Computed values

- a-SnO2-ZnO (42 mol% ZnO, balance SnO2): r2SCAN+rVV10 (remark: a learned potential made the glass) S_vib(300 K) 2.53 k_B per atom, zero point energy E_ZP 65.0 meV per atom
- HfZrIr2Co2In2 (space group P-4m2), -1.6% biaxial strain in the (001) plane: PBEsol+DMFT Sommerfeld parameter γ 43.472 mJ/(mol K²)
- TaMnIrNi (space group #47): PBEsol+DMFT Sommerfeld parameter γ 35.040 mJ/(mol K²)
- VAl2 (space group #139): PBEsol+DMFT (remark: not the ground state) Sommerfeld parameter γ 21.528 mJ/(mol K²)
- BaGd2O4 (space group #62): r²SCAN constant-volume heat capacity at 50 K 35.7 J/(mol K), constant-volume heat capacity at 100 K 79.8 J/(mol K), constant-volume heat capacity at 200 K 130.9 J/(mol K), constant-volume heat capacity at 298 K 151.2 J/(mol K), constant-volume heat capacity at 600 K 168.0 J/(mol K), constant-volume heat capacity at 1000 K 172.2 J/(mol K)
- MgWRu2 (space group #225): r²SCAN E_hull 0.0 meV per atom, energy of cohesion 5.74 eV/atom, total density of states (TDOS) at E_F 0.10 per eV per atom, bare Sommerfeld coefficient 0.96 mJ/(mol K²), crystal density 11.74 g/cc, formation energy per atom including spin-orbit coupling -0.171 eV/atom
- CaIrInGa (space group #36): r²SCAN E_hull 51 meV per atom, energy of cohesion 4.20 eV/atom, total density of states (TDOS) at E_F 0.50 per eV per atom, bare Sommerfeld coefficient 4.68 mJ/(mol K²), crystal density 8.37 g/cc, formation energy per atom including spin-orbit coupling -0.577 eV/atom
- RbIn2Sn2 (space group #139): a learned potential, harmonic, on a structure that the potential relaxed and DFT didn't MLIP ratio of the top to the bottom of the first phonon gap (1 if gapless) 1.13, zero-point vibrational energy (ZPVE) from a machine-learning interatomic potential 16.4 meV per atom, vibrational entropy at 298 K from a machine-learning potential 247.5 J/(mol K)